Simulation summary

Calculations on CaGa2Sb2O7 (space group #155) with r2SCAN yield a net magnetic moment of 0.00 μB/atom. Calculations on the Mn13Si3 (100) surface (space group #99) (top layer a half-occupied layer of Mn2Si2, then 4 Mn) with r2SCAN yield a mean surface energy of 1.89 J/m² and a mean tensile surface stress averaged over directions of 0.5 N/m. Calculations on NiIrSi2 (space group #26) with r2SCAN yield an elastic constant (C44) of 136 GPa, an elastic constant (C55) of 122 GPa and an elastic constant (C66) of 123 GPa. With r2SCAN, we obtain for Ti4Nb3Mo4 (space group C2/m) a unscreened plasma energy of free electrons of 3.99 eV, a least unscreened plasma energy over polarisations of 3.27 eV, a lowest plasmon of 10.36 eV, a plasmonic quality −ε1/ε2 at 633 nm of 0.22, a sunlight absorbed by an opaque piece of 34 % and a daylight through a 10 nm film of 19 %. Calculations on In4SnTe5 (space group #139) with HSE06 yield a calculated band gap of 0.00 eV. Calculations on LiHfPtAl (space group F-43m) with PBEsol yield a lowest optical phonon at the zone centre (negative if imaginary) of 154.6 cm⁻¹, a mean electronic relative permittivity of 16.36, a long-wavelength refractive index (mean over directions) of 4.045 and a birefringence (extraordinary less ordinary index) of 0.000. With r2SCAN, we obtain for the Y2SiTe (10-14) surface (space group #166) a surface energy of 0.68 J/m2. With r2SCAN, we obtain for the neutral O vacancy in Y3Sc2Al3O12 garnet (O-rich regime) a unrelaxed formation energy of 7.00 eV and a change of net moment of 0.0 μB.